{"formula": "titanium(II) selenide", "sg": "Pnma", "xc": "DFT (PBEsol)", "electronic density of states near the Fermi level (within about 0.2 eV) [states/eV per atom]": 0.547}
{"formula": "CMoSi₂WY₂", "sg": "Cm", "case": "-1% axial strain in the [001] direction", "xc": "SCAN", "electronic density of states near the Fermi level (within about 0.2 eV) [states/eV per atom]": 0.242}
{"formula": "FeRu5Si4", "sg": "P4/mmm", "xc": "optB88-vdW", "remark": "not the ground state; doubtful", "electronic density of states near the Fermi level (within about 0.2 eV) [states/eV per atom]": 0.417}
{"formula": "ZrPtS3Te", "sg": "P3m1", "case": "-0.5% biaxial strain in the (0001) plane", "xc": "DFT-LDA", "electronic density of states near the Fermi level (within about 0.2 eV) [states/eV per atom]": 0.244, "total energy per atom referenced to zero strain [meV/atom]": 0.589, "mean in-plane stress (negative in compression) [GPa]": -0.751}
{"formula": "AlCuPt₂", "sg": "Pmmm", "xc": "TM", "electronic density of states near the Fermi level (within about 0.2 eV) [states/eV per atom]": 0.240, "⟨v_F⟩ [10⁵ m/s]": 8.375, "relative energy E_rel (reference: P4/mmm structure) [meV/atom]": 17.21}
{"formula": "AuMg₆Zn", "sg": "I4/mmm", "case": "(1 0 0) facet, t_film = 4.6 Å", "xc": "r2SCAN meta-GGA", "electronic density of states near the Fermi level (within about 0.2 eV) [states/eV per atom]": 0.378}
{"formula": "Co₂HfSi₂", "sg": "I4/mmm", "case": "+1.5% (100) biaxial strain, out-of-plane dimension fixed", "xc": "DFT (PBEsol)", "electronic density of states near the Fermi level (within about 0.2 eV) [states/eV per atom]": 0.523, "total energy per atom referenced to zero strain [meV/atom]": 8.429, "mean in-plane stress (negative in compression) [GPa]": 6.704}
{"formula": "rutile-type tungsten(IV) oxide", "xc": "OFR2", "electronic density of states near the Fermi level (within about 0.2 eV) [states/eV per atom]": 0.297}